Computed values

compound & symmetry & system & theory & remark & result \\
\hline
GaSiBO$_5$ & P1 & - & r2SCAN & - & density 3.71 g/cm³; energy above competing phases 48 meV/atom; cohesive energy 6.04 eV/atom \\
TiCu$_2$Al$_4$ & R3m & substitutional Zr impurity at the Ti site ($\mathrm{Zr_{Ti}}$), 1-in-4 replacement & HSE06 & - & density of states within about 0.4 eV of the Fermi level 0.388 states/eV per atom \\
Sr$_2$Pd$_6$Si & R-3m & - & r2SCAN & metallic, and in good metals electrons carry most of the heat & bulk over shear modulus 3.45; longitudinal sound speed 4.21 km/s; transverse sound speed 1.92 km/s; mean sound speed 2.17 km/s; Debye temperature 244 K; minimum lattice thermal conductivity 0.64 W/(m K) \\
Ba$_3$ZnTiWO$_9$ & P3m1 & - & r²SCANh & - & calculated band gap 4.13 eV \\
Mg2Zn2SSe3 & Cm & - & PET-OMAD-S (machine-learned potential) & - & formation energy -0.98 eV/atom \\
Zr$_3$Ni$_2$RhAl$_3$ & P-62m & - & r2SCAN & - & absorption of a small sphere in water (400 to 700 nm) 13 μm²/μm³; absorption of a small sphere in water (700 to 1350 nm) 4.2 μm²/μm³ \\
CaAl$_2$Si$_2$O$_8$ & P-3 & - & DD-r²SCANH & - & calculated smallest direct gap 9.121 eV \\
In$_3$GaP$_4$ & P-43m & - & r²SCAN+SOC & - & undoped Seebeck coefficient with scattering by density of states (900 K) -628 μV/K \\